First-principles data

crystal & symmetry & method & result \\
\hline
orthorhombic AgGe$_{2}$SiP$_{4}$ & Fmm2 & r2SCAN & incompressibility 75 GPa \\
monoclinic ReW$_{2}$Ti$_{3}$Si$_{12}$ & P2 & r2SCAN & shear modulus G 153 GPa; Young's modulus 363 GPa \\
LaPt3B & P4mm & r2SCAN & imaginary part of the interband dielectric function at 3 eV 15; imaginary part of the interband dielectric function at 5 eV 8.0 \\
double perovskite RuHoSr$_{2}$O$_{6}$ & - & r2SCAN & elastic modulus c$_{46}$ 4.4 GPa \\